Computed values

Task: estimate the optB88-vdW result for MnNiSe₃ (R-3, no. 148) (remark: not the ground state).
Answer: total magnetic moment per formula unit 1.91 μB